Calculated properties

Crystal; Space group; Theory; Result
HfRuIr₆; P4/mmm; OFR2; "volume of the conventional unit cell (8 atoms) 116.8 Å³; volume per atom 14.60 Å³"
Pt; Fm-3m; GFN1-xTB (tight binding); "volume of the conventional unit cell 69.09 Å³; number of atoms in the cell 4"
LaMnCuGe2; I-4m2; r2SCAN; volume of the conventional unit cell (Z = 2) 189.4 Å³
Pb₂AlTaO₆; Fm3̄m; PBEsol; "volume of the conventional unit cell (40 atoms) 479.6 Å³; volume per atom 11.99 Å³"
Mg₂RuH₆; Fm3̄m; r2SCAN; volume of the conventional unit cell (36 atoms) 288.4 Å³
K₂HfF₄Cl₂; C2/m; r2SCAN+SOC; volume of the conventional unit cell (18 atoms) 367.7 Å³
SbF₃ (Swarts reagent); Pnma; PET-OMAD-S (machine-learned potential); volume of the conventional unit cell (Z = 4) 250.5 Å³
Mg₂ZnP₂; P3m1; HSEsol; "volume of the conventional unit cell 90.00 Å³; number of atoms in the cell 5"
fergusonite YNbO4; C2/c; r2SCAN+rVV10; "volume of the conventional unit cell (Z = 4) 292.3 Å³; volume per atom 12.18 Å³"
NbCo₂Zn; Fm3̄m; r2SCAN+rVV10; volume of the conventional unit cell (16 atoms) 205.8 Å³
LaTiO3; Imma; r2SCAN; "volume of the conventional unit cell 244.7 Å³; number of formula units Z 4; volume per atom 12.24 Å³"
Sc5CuS8; F-43m; PBEsol; "volume of the conventional unit cell 1146 Å³; number of formula units Z 4"
Cu₂PoO₄; I4₁/a; r2SCAN; "volume of the conventional unit cell 315.3 Å³; number of atoms in the cell 28"
BeMg3S3Se; R3m; PBEsol; "volume of the conventional unit cell (hexagonal axes) 508.8 Å³; number of atoms in the cell 24"
Ag2CuPO4; P4/nmm; r2SCAN+rVV10; "volume of the conventional unit cell 219.5 Å³; number of atoms in the cell 16; volume per atom 13.72 Å³"
AgZnIn₂; R3̄m; r2SCAN; volume of the conventional unit cell (hexagonal axes, 12 atoms) 247.6 Å³
InAlB₂N₄; Pm; PET-OMAD-S (machine-learned potential); "volume of the conventional unit cell 71.97 Å³; number of formula units Z 1; volume per atom 8.996 Å³"
WAs₂ (tungsten diarsenide); I4/mmm; rev-vdW-DF2; "volume of the conventional unit cell 112.2 Å³; number of atoms in the cell 6"
Li₃As (trilithium arsenide); Fm3̄m; PBE; "volume of the conventional unit cell (16 atoms) 230.6 Å³; volume per atom 14.41 Å³"
NaAgCaPbCl₆; R3; r2SCAN+rVV10; volume of the conventional unit cell (hexagonal axes, 30 atoms) 796.8 Å³
Ca₃YPt₄; I4/mmm; r2SCAN; volume of the conventional unit cell (16 atoms) 334.4 Å³
La₂Cu₂AsP; C2/m; PET-OMat-S (machine-learned potential); volume of the conventional unit cell (24 atoms) 500.2 Å³
AgPd₂F₆; P4₂/mnm; r2SCAN; "volume of the conventional unit cell 255.4 Å³; number of formula units Z 2"
AuCu₃Sn₄; P2/m; PBE; "volume of the conventional unit cell 164.1 Å³; number of atoms in the cell 8"
Ba₃Zn₂In₃; Cmcm; r2SCAN; volume of the conventional unit cell (32 atoms) 1044 Å³
Sm₂Ir₂Cu; Immm; r2SCAN; "volume of the conventional unit cell 201.4 Å³; number of atoms in the cell 10; volume per atom 20.14 Å³"
Sc₄GaN₅; R3̄m; PET-MAD-S 1.6 (machine-learned potential); "volume of the conventional unit cell (hexagonal axes) 326.0 Å³; number of formula units Z 3"
ZrSeS; P3m1; OFR2; "volume of the conventional unit cell 72.42 Å³; number of atoms in the cell 3"
Ca₄As₃; Pbam; r2SCAN+rVV10; "volume of the conventional unit cell (56 atoms) 1427 Å³; volume per atom 25.49 Å³"
LiVTcO₄; Cm; r2SCAN+U; volume of the conventional unit cell (Z = 4) 293.2 Å³
AuMg3; P63/mmc; EAM (force field); "volume of the conventional unit cell (Z = 2) 164.6 Å³; volume per atom 20.57 Å³"
ZrTi₃Pd₄In₂Sb₂; C2; r2SCAN; "volume of the conventional unit cell 482.3 Å³; number of formula units Z 2"